First-principles data

Y2O3 (space group #60)
functional: PBEsol
volume of the conventional unit cell: 276.7 Å³
number of formula units Z: 4

GaAl4P4As (space group #8)
functional: PBEsol
volume of the conventional unit cell: 417.3 Å³
number of formula units Z: 2

TlBiF4 (space group P-1)
functional: r2SCAN
volume of the conventional unit cell: 195.6 Å³
number of formula units Z: 2
volume per atom: 16.30 Å³

CaRh2Ge (space group P63/mmc)
functional: r2SCAN
volume of the conventional unit cell: 416.2 Å³
number of formula units Z: 6
volume per atom: 17.34 Å³

MoAl2 (space group #139)
functional: PBEsol
volume of the conventional unit cell (Z = 2): 90.59 Å³
volume per atom: 15.10 Å³

NbPt2 (space group Immm)
functional: SevenNet-0 (machine-learned potential)
volume of the conventional unit cell: 97.51 Å³
number of formula units Z: 2

Zr3TaAl2C2 (space group P3m1)
functional: r2SCAN
volume of the conventional unit cell: 131.8 Å³
number of formula units Z: 1

GaN (space group #194)
functional: rev-vdW-DF2
volume of the conventional unit cell (4 atoms): 63.24 Å³

TiMnNiAl (space group #216)
functional: r2SCAN
volume of the conventional unit cell: 198.8 Å³
number of formula units Z: 4

NiAu2Zn2 (space group #12)
functional: PBEsol
volume of the conventional unit cell: 143.0 Å³
number of atoms in the cell: 10

Ti2MoAl (space group #123)
functional: HSE06
volume of the conventional unit cell: 63.89 Å³
number of formula units Z: 1
volume per atom: 15.97 Å³

Si
functional: GFN1-xTB (tight binding)
volume of the conventional unit cell (8 atoms): 175.9 Å³